DFT results

Formula & Symmetry & System & Theory & Remark & Result \\
\hline
ZrGeTe4 & Cmc21 & positive charge carriers (holes) & HSE06+SOC & - & thermopower at 600 K for a doping level of 1e+18 cm⁻³ 481 uV/K; thermopower at 600 K for a doping level of 1e+19 cm⁻³ 301 uV/K; thermopower at 600 K for a doping level of 1e+20 cm⁻³ 151 uV/K; thermopower at 600 K for a doping level of 1e+21 cm⁻³ 58 uV/K \\
As2TeSe2 & C2/m & positive charge carriers (holes) & HSE06+SOC & - & thermopower at 600 K for a doping level of 1e+18 cm⁻³ 628 uV/K; thermopower at 600 K for a doping level of 1e+19 cm⁻³ 432 uV/K; thermopower at 600 K for a doping level of 1e+20 cm⁻³ 248 uV/K; thermopower at 600 K for a doping level of 1e+21 cm⁻³ 103 uV/K \\
stannite-type copper zinc silicon selenide & - & electron transport & HSE06+SOC & - & thermopower at 600 K for a doping level of 1e+18 cm⁻³ -348 uV/K; thermopower at 600 K for a doping level of 1e+19 cm⁻³ -168 uV/K; thermopower at 600 K for a doping level of 1e+20 cm⁻³ -87 uV/K \\
BeCdSn2P4 & I-4 & electron transport & r2SCAN+SOC & - & thermopower at 600 K for a doping level of 1e+18 cm⁻³ -519 uV/K; thermopower at 600 K for a doping level of 1e+19 cm⁻³ -324 uV/K; thermopower at 600 K for a doping level of 1e+20 cm⁻³ -158 uV/K; thermopower at 600 K for a doping level of 1e+21 cm⁻³ -97 uV/K \\
Sr2FeH6 & Fm-3m & electrons & HSE06+SOC & - & thermopower at 600 K for a doping level of 1e+18 cm⁻³ -744 uV/K; thermopower at 600 K for a doping level of 1e+19 cm⁻³ -546 uV/K; thermopower at 600 K for a doping level of 1e+20 cm⁻³ -349 uV/K; thermopower at 600 K for a doping level of 1e+21 cm⁻³ -165 uV/K \\
YB2C2 & P4/mbm & electron transport & HSE06+SOC & - & thermopower at 600 K for a doping level of 1e+18 cm⁻³ -9 uV/K; thermopower at 600 K for a doping level of 1e+19 cm⁻³ -9 uV/K; thermopower at 600 K for a doping level of 1e+20 cm⁻³ -8 uV/K; thermopower at 600 K for a doping level of 1e+21 cm⁻³ -7 uV/K \\
pyrite-type zinc dioxide & - & electron transport & r2SCAN+SOC & - & thermopower at 600 K for a doping level of 1e+18 cm⁻³ -821 uV/K; thermopower at 600 K for a doping level of 1e+19 cm⁻³ -623 uV/K; thermopower at 600 K for a doping level of 1e+20 cm⁻³ -424 uV/K; thermopower at 600 K for a doping level of 1e+21 cm⁻³ -224 uV/K \\
Ba2OTe & P4/nmm & electron transport & HSE06+SOC & - & thermopower at 600 K for a doping level of 1e+18 cm⁻³ -475 uV/K; thermopower at 600 K for a doping level of 1e+19 cm⁻³ -280 uV/K; thermopower at 600 K for a doping level of 1e+20 cm⁻³ -111 uV/K \\
K2AgBi & Cmcm & electrons & HSE06+SOC & - & thermopower at 600 K for a doping level of 1e+18 cm⁻³ -379 uV/K; thermopower at 600 K for a doping level of 1e+19 cm⁻³ -196 uV/K; thermopower at 600 K for a doping level of 1e+20 cm⁻³ -99 uV/K \\
IrN2 & P21/c & holes & HSE06+SOC & - & thermopower at 600 K for a doping level of 1e+18 cm⁻³ 656 uV/K; thermopower at 600 K for a doping level of 1e+19 cm⁻³ 460 uV/K; thermopower at 600 K for a doping level of 1e+20 cm⁻³ 276 uV/K; thermopower at 600 K for a doping level of 1e+21 cm⁻³ 119 uV/K \\
Rb3(CO3)F & R-3c & electron transport & r2SCAN+SOC & - & thermopower at 600 K for a doping level of 1e+18 cm⁻³ -500 uV/K; thermopower at 600 K for a doping level of 1e+19 cm⁻³ -304 uV/K; thermopower at 600 K for a doping level of 1e+20 cm⁻³ -128 uV/K \\
CaTiWO6 & P-31c & positive charge carriers (holes) & HSE06+SOC & - & thermopower at 600 K for a doping level of 1e+18 cm⁻³ 810 uV/K; thermopower at 600 K for a doping level of 1e+19 cm⁻³ 612 uV/K; thermopower at 600 K for a doping level of 1e+20 cm⁻³ 414 uV/K; thermopower at 600 K for a doping level of 1e+21 cm⁻³ 219 uV/K \\
zinc titanium nitride (ZnTiN2) & Pna21 & positive charge carriers (holes) & r2SCAN+SOC & - & thermopower at 600 K for a doping level of 1e+18 cm⁻³ 779 uV/K; thermopower at 600 K for a doping level of 1e+19 cm⁻³ 581 uV/K; thermopower at 600 K for a doping level of 1e+20 cm⁻³ 383 uV/K; thermopower at 600 K for a doping level of 1e+21 cm⁻³ 193 uV/K \\
CuGa(SO4)2 & C2/m & positive charge carriers (holes) & r2SCAN+SOC & The holes are so heavy that they may hop rather than move in bands, which the calculation assumes & thermopower at 600 K for a doping level of 1e+18 cm⁻³ 821 uV/K; thermopower at 600 K for a doping level of 1e+19 cm⁻³ 623 uV/K; thermopower at 600 K for a doping level of 1e+20 cm⁻³ 424 uV/K; thermopower at 600 K for a doping level of 1e+21 cm⁻³ 221 uV/K \\
TlBr2 & Pnna & electron transport & r2SCAN+SOC & - & thermopower at 600 K for a doping level of 1e+18 cm⁻³ -552 uV/K; thermopower at 600 K for a doping level of 1e+19 cm⁻³ -357 uV/K; thermopower at 600 K for a doping level of 1e+20 cm⁻³ -188 uV/K; thermopower at 600 K for a doping level of 1e+21 cm⁻³ -75 uV/K \\
Na3RuH7 & P42/mnm & electron transport & r2SCAN+SOC & - & thermopower at 600 K for a doping level of 1e+18 cm⁻³ -630 uV/K; thermopower at 600 K for a doping level of 1e+19 cm⁻³ -432 uV/K; thermopower at 600 K for a doping level of 1e+20 cm⁻³ -237 uV/K; thermopower at 600 K for a doping level of 1e+21 cm⁻³ -78 uV/K \\